When RbNpO2(NO3)3 [R-3c] is calculated with r2SCAN+U, the conventional cell volume (hexagonal axes) is 1435 Å³, the number of formula units Z is 6 and the volume per atom is 14.95 Å³.
We ran r2SCAN on indium gallium oxide (InGaO₃) [C2/m, no. 12] and found that its unit-cell volume (20 atoms) is 230.5 Å³.
When ordered Sn₀.₁₂₅Ge₀.₁₂₅Si₀.₇₅ [P4̄2m, no. 111] is calculated with PBE, the cell volume V (8 atoms) is 180.2 Å³.
When alpha-Bi₂Te₃ is calculated with r2SCAN+rVV10, the unit cell volume (hexagonal axes, 15 atoms) is 525.8 Å³.
We ran r2SCAN on wurtzite MgSe [P63mc] and found that its unit-cell volume (Z = 2) is 105.2 Å³.
When calcium scandium selenide (CaScSe₂) [P4/mmm, no. 123] is calculated with PBEsol, the volume of the unit cell (4 atoms) is 88.08 Å³.
When cobalt nitride (Co₆N) [P3̄1m, no. 162] is calculated with HSE06, the volume of the conventional unit cell (7 atoms) is 80.75 Å³.
When LuCuO2 [R-3m] is calculated with r2SCAN+rVV10, the cell volume (hexagonal axes, 12 atoms) is 171.8 Å³ and the volume per atom is 14.32 Å³.
We ran r2SCAN+rVV10 on B2 S4 W1 [P3̄m1, no. 164] and found that its unit cell volume (Z = 2) is 219.0 Å³.
We ran r2SCAN on Li4 Na2 P1 Sb1 [Pmm2, no. 25] and found that its conventional cell volume (8 atoms) is 164.9 Å³ and its volume per atom is 20.61 Å³.
When barium rhenium oxide (BaReO₃) [C2/m, no. 12] is calculated with HSE06, the cell volume (Z = 4) is 341.8 Å³.
We ran rVV10 on yttrium gallium hydride (YGaH₆) [R3̄m, no. 166] and found that its conventional cell volume (hexagonal axes, Z = 3) is 210.6 Å³.